Computed values

VMn2Zn (space group P4/mmm) by AM05 (remark: doubtful; other calculations of this phase find no net moment) => total spin moment per formula unit 3.38 μB
tungsten molybdenum nickel phosphide WMoNi2P4 (space group Pmmn, no. 59) by r²SCAN => total spin moment per formula unit 0.00 μB
barium iron vanadium oxide Ba2FeVO6 (space group Pmm2, no. 25) by r²SCAN (remark: another spin order may be lower) => total spin moment per formula unit 4.57 μB
Mn-Ni-Li compound MnNi2Li (space group Fm-3m, no. 225) by MS-B86bl => total spin moment per formula unit 4.53 μB